Simulation summary

NaBaPt2Pb4 (space group Amm2) / r²SCAN / calculated band gap with spin-orbit coupling: 0.00 eV
Cu6CoF12 (space group P-1) / r2SCAN+U / mean Bader charge (Cu): 1.23 e / mean Bader charge (Co): 1.56 e / mean Bader charge (F): -0.75 e
NiHf6Te8 (space group R-3) / r²SCAN / energy of formation: -0.77 eV/atom
Mn2NbTe3 (space group P21/m) / r2SCAN+rVV10 / energy above hull: 93 meV/atom / cohesive energy: 3.99 eV/atom / density: 6.07 g/cm³ / formation energy with spin-orbit coupling: -0.447 eV/atom
ordered GeS0.75Te0.25 (space group C2/m) / GGA-PBEsol / volume: 20.6 Å³/atom
Zn3Al4 (space group P6/mmm) / r²SCAN / width of hyperbolic range: 0.00 eV / mean interband ε2 from 800 to 2500 nm: 98
LaSc4Pd5 (space group P4/mmm) / r²SCAN / shear modulus: 36.7 GPa / Young's modulus: 99.0 GPa / Poisson ratio: 0.35 / density: 7.43 g/cm³ / hydrostatic bulk modulus: 109 GPa / universal anisotropy index: 0.22
K2ZnSnF6 (space group R-3), 119Sn Mössbauer spectroscopy / r²SCAN / isomer shift against CaSnO3 or SnO2 (Sn): 4.47 mm/s / quadrupole splitting (Sn): -0.19 mm/s / field gradient Vzz (Sn): 2.25 ×10²¹ V/m² / field gradient's asymmetry (Sn): 0.00
ordered MoSe1.5S0.5 (space group P3m1), antisite selenium on the molybdenum sublattice (SeMo), 1b site (1/3, 2/3, 0.49) / r2SCAN+rVV10 with HSE06 band edges / zero phonon line (hole capture at charge -1): 0.76 eV / relaxation energy (hole capture at charge -1): 0.04 eV / emission peak if radiative (hole capture at charge -1): 0.73 eV / emission width at 300 K (hole capture at charge -1): 0.10 eV
SrAg2BSe4 (space group I222) / r²SCAN / elastic constant (C11): 85.4 GPa / elastic constant (C12): 48.1 GPa / elastic constant (C13): 36.9 GPa / elastic constant (C22): 128 GPa / elastic constant (C23): 38.3 GPa / elastic constant (C33): 66.0 GPa
C11H10Cl2CuIN2S2 (space group P-1) / r2SCAN+rVV10 / nearest neighbours (H–C): 1.08 Å / nearest neighbours (N–C): 1.34 Å / nearest neighbours (C–C): 1.38 Å / nearest neighbours (C–Cl): 1.77 Å / nearest neighbours (C–S): 1.77 Å / nearest neighbours (N–Cu): 2.02 Å
SrCaP2 (space group P-62m), at 600 K / r2SCAN+rVV10 / frequency below which heat is carried (50%): 62 cm-1 / frequency below which heat is carried (90%): 163 cm-1
Ba2OS (space group Pnma) / r2SCAN+rVV10 shifted to the HSE06 gap / refractive index at 589 nm (along a): 2.05 / refractive index at 589 nm (along b): 2.07 / refractive index at 589 nm (along c): 2.09
PtCdAgZn (space group P4mm) / vdW-DF3-opt2 / calculated band gap: 0.00 eV
SrGeS3 (space group C2/m) / r2SCAN+rVV10 / mean electron mass: 0.92 m_e
Na2ZnO2 (space group P2_1/c) / r2SCAN shifted to the HSE06 gap / onset of direct absorption at 1 per μm: 3.15 eV / calculated onset above band gap: 0.03 eV / onset of direct absorption at 10 per μm: 3.75 eV / direct absorption at 589 nm: 0.00 per μm / efficiency of an ideal solar cell 0.5 μm thick by direct absorption: 3.1 %